PtReS₂Se₂ (Pm, no. 6)
functional: rev-vdW-DF2
E_f: -0.24 eV atom⁻¹

B₅LiO₁₀Sr₂ (P2₁/m, no. 11)
functional: DFT (r2SCAN)
E_f: -2.84 eV atom⁻¹

Cu₃MgZn₃ (P6₃/m, no. 176)
functional: DFT (r2SCAN)
E_f: -0.09 eV atom⁻¹

Ni3Fe2SnO8 (P2/m)
functional: r²SCAN+U
E_f: -1.49 eV atom⁻¹

GaTcV (I4mm, no. 107)
functional: DFT (r2SCAN)
E_f: -0.40 eV atom⁻¹

Ga₂In₄Mg₅ (Pbam, no. 55)
functional: DFT (r2SCAN)
E_f: -0.11 eV atom⁻¹

Ba₂IrS₆Zn (Fm3̄m, no. 225)
functional: WC
E_f: -0.88 eV atom⁻¹

S₆SiTa₃ (P6₃/mcm, no. 193), spin polarization neglected
functional: r²SCAN+rVV10
E_f: -1.05 eV atom⁻¹

CrAs (Pnma)
functional: r²SCAN0
E_f: -0.47 eV atom⁻¹

La₅Nb₂O₁₂ (C2/m, no. 12)
functional: DFT (r2SCAN)
E_f: -3.52 eV atom⁻¹

Co₃S₂Se₂V (Cmm2, no. 35)
functional: DFT (r2SCAN)
E_f: -0.58 eV atom⁻¹

As₄BaCu₆ (I4/mmm, no. 139)
functional: DFT (r2SCAN)
E_f: -0.27 eV atom⁻¹